DFT results

Calculations on MgCdMn4Te6 (P3m1) with optB88-vdW (remark: not the ground state) yield a net moment of 1.66 μB per atom.
With DFT-r2SCAN, we obtain for orthorhombic PuRe2SiC (Cmcm) a net moment of 0.00 μB per atom.
With DFT-r2SCAN, we obtain for orthorhombic Er5As4Se (Immm) (remark: 4f moments left out) a net moment of 0.00 μB per atom.
Calculations on MoCo5 (P-62m) with DFT-r2SCAN yield a net moment of 1.10 μB per atom.
Calculations on tetragonal Sr2YCr3O8 (P4/mmm) with r²SCAN+U yield a net moment of 0.24 μB per atom.
Calculations on monoclinic Sn2VO6 (P21) with r²SCAN+U+rVV10 yield a net moment of 0.00 μB per atom.
With DFT-r2SCAN, we obtain for FeAlGe (P42/mmc) a net moment of 0.00 μB per atom.
Calculations on La3ZnGe (P-1) with DFT-r2SCAN yield a net moment of 0.21 μB per atom.